Calculated properties

Within r2SCAN+U, ZrVO4 (space group P21/c) (remark: has imaginary modes) is found to have a lowest phonon frequency ω_min (imaginary shown as negative) of -212 cm⁻¹ and a maximum phonon frequency of 798 cm⁻¹.

In2Sn2O7 (space group Fd-3m) was studied in r²SCAN (remark: has imaginary modes), where its lowest phonon frequency ω_min (imaginary shown as negative) equals -100 cm⁻¹ and its maximum phonon frequency equals 805 cm⁻¹.

ZrSe₅ (space group Cmcm) was studied in r2SCAN+rVV10 (remark: has imaginary modes), where its lowest phonon frequency ω_min (imaginary shown as negative) equals -14 cm⁻¹.

Within r2SCAN+U, MoLa₂O₅ (space group I4/m) (remark: has imaginary modes) is found to have a lowest phonon frequency ω_min (imaginary shown as negative) of -220 cm⁻¹ and a maximum phonon frequency of 760 cm⁻¹.

Within r2SCAN+rVV10, In2Sn2Te5 (space group C2/m) (remark: has imaginary modes) is found to have a lowest phonon frequency ω_min (imaginary shown as negative) of -12 cm⁻¹.

germanium telluride (space group Pmmn) was studied in r2SCAN+rVV10 (remark: has imaginary modes), where its lowest phonon frequency ω_min (imaginary shown as negative) equals -98 cm⁻¹.

Within r²SCAN, La₄S₇ (space group I4̄2m) (remark: has imaginary modes) is found to have a lowest phonon frequency ω_min (imaginary shown as negative) of -367 cm⁻¹ and a maximum phonon frequency of 287 cm⁻¹.

anti-ThCr2Si2-type BiLa₂O₂ was studied in r²SCAN (remark: has imaginary modes), where its lowest phonon frequency ω_min (imaginary shown as negative) equals -29 cm⁻¹.

Within r²SCAN, BaVS3 (space group Cmc21) (remark: has imaginary modes) is found to have a lowest phonon frequency ω_min (imaginary shown as negative) of -27 cm⁻¹, a maximum phonon frequency of 479 cm⁻¹ and a highest long-wavelength LO phonon frequency ωLO of 479 cm⁻¹.

Within r2SCAN+rVV10, In₂Bi₂Se₅ (space group P3̄m1) (remark: has imaginary modes) is found to have a lowest phonon frequency ω_min (imaginary shown as negative) of -37 cm⁻¹.

Within r²SCAN, PdAgAs₂O₇ (space group C2) (remark: has imaginary modes) is found to have a lowest phonon frequency ω_min (imaginary shown as negative) of -24 cm⁻¹, a maximum phonon frequency of 862 cm⁻¹ and a highest long-wavelength LO phonon frequency ωLO of 862 cm⁻¹.

Heusler AlZrPd₂ (space group Fm3̄m) was studied in r²SCAN (remark: has imaginary modes), where its lowest phonon frequency ω_min (imaginary shown as negative) equals -16 cm⁻¹ and its maximum phonon frequency equals 274 cm⁻¹.